Simulation summary

| formula | space group | theory | result |
|---|---|---|---|
| ZnTe | F-43m | bond-order (force field) | conventional cell volume (8 atoms) 219.1 Å³ |
| orthorhombic potassium thioantimonate | - | r2SCAN+rVV10 | volume of the unit cell (32 atoms) 908.2 Å³ |
| SnGeO3 | Cmcm | HSE06 hybrid DFT | unit cell volume 263.8 Å³; number of atoms in the cell 20 |
| YBiO<sub>4</sub> | #13 | r2SCAN+D3(BJ) | cell volume (Z = 2) 156.1 Å³ |
| ErOs2Si2 | I4/mmm | SCAN+rVV10 | cell volume V 161.0 Å³; number of formula units Z 2 |
| Pb<sub>2</sub>AlTaO<sub>6</sub> | #148 | GGA-PBEsol | cell volume (hexagonal axes) 359.7 Å³; number of formula units Z 3 |
| Li<sub>12</sub>SiH<sub>16</sub> | #217 | r2SCAN meta-GGA | unit cell volume 523.2 Å³; number of atoms in the cell 58 |
| Ag<sub>2</sub>Cu<sub>2</sub>TiS<sub>4</sub> | #121 | optB86b-vdW | volume of the conventional unit cell 353.8 Å³; number of formula units Z 2 |
| Sr<sub>2</sub>Pd | #225 | TM | volume of the conventional unit cell 408.8 Å³; number of atoms in the cell 12 |
| BiSeI (bismuth selenoiodide) | #62 | PBE+D3(BJ) | unit-cell volume 382.9 Å³; number of formula units Z 4 |
| SrMgS<sub>2</sub> | #166 | r2SCAN meta-GGA | cell volume V (hexagonal axes) 267.6 Å³; number of atoms in the cell 12; volume per atom 22.30 Å³ |
| Fe<sub>2</sub>Pt<sub>2</sub>Ga | #12 | r2SCAN meta-GGA | conventional cell volume (10 atoms) 139.5 Å³; volume per atom 13.95 Å³ |
| Al<sub>2</sub>SbP | #122 | HSE06+D3 | volume of the conventional unit cell (16 atoms) 377.3 Å³ |
| TlBCl<sub>4</sub> | #121 | r2SCAN meta-GGA | volume of the unit cell 345.4 Å³; number of atoms in the cell 12 |
| LiBaP | #189 | GGA-PBE | unit cell volume 238.7 Å³; number of formula units Z 3 |
| eta2-CuAl | - | r2SCAN meta-GGA | unit cell volume (20 atoms) 284.6 Å³; volume per atom 14.23 Å³ |